- Ga3In2YN6 (space group P31m, No. 157): PBEsol unit cell volume 164.8 Å³, number of formula units Z 1
- SnAg2BeS4 (space group I-4, No. 82): HSE06 unit cell volume 340.1 Å³, number of atoms in the cell 16
- InB3P2Sb2 (space group Cmm2): r2SCAN conventional cell volume 303.7 Å³, number of atoms in the cell 16
- MnTe (space group P6_3/mmc, No. 194): PBEsol (remark: not the ground state) unit-cell volume (4 atoms) 83.00 Å³
- AlInZnTe4 (space group I-4, No. 82): r2SCAN unit-cell volume 460.3 Å³, number of formula units Z 2
- HgPt2Sc (space group P4/mmm, No. 123): r2SCAN unit-cell volume 69.64 Å³, number of formula units Z 1
- GeH3Cl (space group Cmc2_1, No. 36): rev-vdW-DF2 volume of the unit cell 317.9 Å³, number of formula units Z 4
- CdZn3Be4S2Te6 (space group Fmm2, No. 42): PBEsol unit cell volume 1494 Å³, number of formula units Z 4
- MoTiN2 (space group R-3m, No. 166): PBE cell volume V (hexagonal axes) 117.9 Å³, number of formula units Z 3
- SrMo4O8 (space group P-1): r2SCAN unit-cell volume 181.7 Å³, number of formula units Z 1
- PbO (space group P2_12_12_1, No. 19): r2SCAN volume of the conventional unit cell (16 atoms) 316.8 Å³
- wurtzite-derived MoZn3N4: r2SCANh unit cell volume (Z = 2) 193.0 Å³
- SnGeSi2O8 (space group P1, No. 1): SevenNet-l3i5 (machine-learned potential) cell volume V (12 atoms) 247.3 Å³
- Ba3LaB3O9 (space group R-3, No. 148): PBE0 volume of the unit cell (hexagonal axes, Z = 6) 1460 Å³
- Li2RbAsI6 (space group R-3, No. 148): r2SCAN+rVV10 unit cell volume (hexagonal axes, 30 atoms) 1173 Å³, volume per atom 39.10 Å³
- BiSbAs2Cl2 (space group P-6m2, No. 187): PBE+D3(BJ) volume of the unit cell 140.8 Å³, number of formula units Z 1